Simulation summary

| formula | space group | system | functional | Λ at κ_cum/κL = 0.5 (MLP-based phonon BTE, 300 K) [nm] |
|---|---|---|---|---|
| Na2TlLuO4 | P2/m | temperature: 300 | Boltzmann equation in PET-MAD (on a structure that the potential relaxed and DFT didn't) | 24.1 |
| trigonal Bi2PtTeSe4 | P3m1 | temperature: 300 | Boltzmann equation in PET-MAD (on a structure that the potential relaxed and DFT didn't) | 42.8 |